Computed values

With r²SCAN0, we obtain for Ba3Mg8Sb(PO4)8 (space group P-1) a theoretical band gap of 3.58 eV.
With DFT (r2SCAN), we obtain for melilite-type MgSr$_2$Ge$_2$O$_7$ a nearest neighbours (Ge–O) of 1.73 Å, a nearest neighbours (Mg–O) of 1.94 Å and a nearest neighbours (Sr–O) of 2.57 Å.
Calculations on Li substituting for Si ($\mathrm{Li_{Si}}$) in 4H-SiC (at (0, 0, 0) on Wyckoff site 2a, growth optimized to form this defect) with r²SCAN with HSE06 band edges (remark: further charges may be stable) yield a formation energy with Fermi level in mid gap of 4.78 eV.
Calculations on Al$_2$AgRbBr$_8$ (space group P$\bar{3}$, no. 147) with r²SCAN+rVV10 yield a field gradient Vzz (Al) of -0.063 ×10²¹ V/m², a field gradient's asymmetry (Al) of 0.00, a quadrupole coupling size (Al) of 0.223 MHz and a highest NQR line (Al) of 0.067 MHz.
Calculations on Ga$_5$CuMg (space group P4/mmm, no. 123) with DFT (r2SCAN) yield a mean Bader charge (Mg) of 1.61 e, a mean Bader charge (Cu) of -0.35 e and a mean Bader charge (Ga) of -0.25 e.
With r²SCAN+rVV10, we obtain for Li2Tl3InI6 (space group C2/m) a theoretical least direct gap with spin-orbit coupling of 1.74 eV.
With TASK, we obtain for HfAg$_2$TeO$_6$ (space group Fm$\bar{3}$m, no. 225) a mean electron mass of 0.35 electron masses.
With HSEsol, we obtain for TaZnLaSrO$_6$ (space group P2$_1$, no. 4) a theoretical least direct gap of 5.63 eV, a density of 7.56 g/cm³ and an energy above competing phases of -6 meV/atom.
With r²SCAN+rVV10, we obtain for Al$_3$AsSe$_3$ (space group Cm, no. 8) a nearest neighbours (Al–Se) of 2.31 Å and a nearest neighbours (Al–As) of 2.43 Å.
With DFT (r2SCAN), we obtain for Mn$_{12}$Gd (space group Imm2, no. 44) a states at the Fermi level of 0.42 per eV per atom.
With DFT (r2SCAN), we obtain for Y5Al4 (space group P21/c) a bulk modulus of 59 GPa.
With PET-OMat-S+D3(BJ) (machine-learned potential), we obtain for Bi$_4$Sb$_2$Te$_9$ (space group Cm, no. 8) (remark: without LO-TO splitting) a top optical phonon of 157 cm⁻¹.